Computed values

We ran r2SCAN on Sc2Ru4Ga3 in C2/m and found that its permittivity at 633 nm (ε1) is 3.5 and its permittivity at 633 nm (ε2) is 20.
When Pd2NiAl in I4/mmm is calculated with r2SCAN, the permittivity at 633 nm (ε1) is -5.9 and the permittivity at 633 nm (ε2) is 20.
When Hf6In2Al in P-62m is calculated with r2SCAN, the permittivity at 633 nm (ε1) is -1.2 and the permittivity at 633 nm (ε2) is 18.
When Y4Ge5Si2 in P2/m is calculated with r2SCAN, the permittivity at 633 nm (ε1) is -5.4 and the permittivity at 633 nm (ε2) is 24.
We ran r2SCAN on Co3Ni2 in P4/mmm and found that its permittivity at 633 nm (ε1) is -9.7 and its permittivity at 633 nm (ε2) is 23.
When CaPd2Sb2 in P4/nmm is calculated with r2SCAN, the permittivity at 633 nm (ε1) is -7.1 and the permittivity at 633 nm (ε2) is 7.7.
When Ti2Co3Ni3 in Pmmm is calculated with r2SCAN, the permittivity at 633 nm (ε1) is 7.5 and the permittivity at 633 nm (ε2) is 55.
We ran r2SCAN on SrCuAuSi2 in I-4m2 and found that its permittivity at 633 nm (ε1) is 3.0 and its permittivity at 633 nm (ε2) is 8.8.
When SrAg2Al in Pnma is calculated with r2SCAN, the permittivity at 633 nm (ε1) is -7.7 and the permittivity at 633 nm (ε2) is 20.
When Y5Cu2Bi in I4/mcm is calculated with r2SCAN, the permittivity at 633 nm (ε1) is -4.3 and the permittivity at 633 nm (ε2) is 12.
When TiNbInC in P-6m2 is calculated with r2SCAN, the permittivity at 633 nm (ε1) is 7.5 and the permittivity at 633 nm (ε2) is 17.
We ran r²SCAN+rVV10 on La2ScZrSb4 in P2/m and found that its permittivity at 633 nm (ε1) is 7.8 and its permittivity at 633 nm (ε2) is 15.